DFT results

crystal & space group & method & Rb 4p PDOS per atom integrated over occupied states & band center ε_4p − E_VBM of occupied Rb states [eV] & Hg 5d PDOS per atom integrated over occupied states & band center ε_5d − E_VBM of occupied Hg states [eV] & Br 4p PDOS per atom integrated over occupied states & band center ε_4p − E_VBM of occupied Br states [eV] \\
\hline
Rb2HgBr3Cl & Immm & r2SCAN+rVV10 & 6.0 & -9.80 & 10 & -5.88 & 5.7 & -1.51 \\